DFT (r2SCAN) gives a configurationally random alloy of CuGa(S₀.₂₅Se₀.₇₅)₂ [I4̄2d] a mixing enthalpy of 5.6 meV/atom, a symmetric Margules parameter W of 0.060 eV per shared site, a density of 5.30 g cm⁻³ and a relative volume of mixing ΔV_mix/V_Vegard of 0.0 %. DFT (r2SCAN) predicts that a configurationally random alloy of Ca₁.₅Sr₂.₅IrO₆ [R3̄c] has a mixing enthalpy of 3.9 meV/atom, a symmetric Margules parameter W of 0.046 eV per shared site, a net spin moment m_s of 0.09 μ_B/atom, a density of 6.09 g cm⁻³ and a relative volume of mixing ΔV_mix/V_Vegard of 0.4 %.